First-principles data

[LDA] HfNbS4 (No. 164): unit cell volume (6 atoms) = 113.4 Å³
[r2SCAN+rVV10] K2CaCdP2 (Ibam): unit cell volume (Z = 4) = 668.9 Å³
[r²SCAN] Sn2Ta2Ti7C6As2 (No. 10): unit cell volume (Z = 2) = 520.2 Å³, volume per atom = 13.69 Å³
[PBEsol] GaMg3 (No. 187): unit cell volume (Z = 1) = 83.06 Å³
[HISS] Pd2ZrY (No. 38): unit cell volume (8 atoms) = 164.0 Å³
[PET-MAD-S 1.6+D3(BJ) (machine-learned potential)] RbLiCdS2 (I-4m2): unit cell volume = 236.8 Å³, number of atoms in the cell = 10
[PET-OMat-S (machine-learned potential)] Co2Rh3V3 (No. 71): unit cell volume = 205.7 Å³, number of atoms in the cell = 16
[SCAN] W2Ta2Ge3Si5 (Pm): unit cell volume = 172.4 Å³, number of formula units Z = 1, volume per atom = 14.37 Å³
[SevenNet-l3i5 (machine-learned potential)] bismuth orthotantalate (No. 65): unit cell volume (Z = 2) = 174.4 Å³, volume per atom = 14.53 Å³
[r²SCAN] AlNb4C2P (No. 187): unit cell volume = 113.3 Å³, number of atoms in the cell = 8, volume per atom = 14.17 Å³
[PBE] CsCl-type caesium fluoride: unit cell volume = 50.72 Å³, number of atoms in the cell = 2, volume per atom = 25.36 Å³
[HSE06] Sn3Ge2SiN8 (No. 160): unit cell volume (hexagonal axes) = 465.5 Å³, number of formula units Z = 3, volume per atom = 11.08 Å³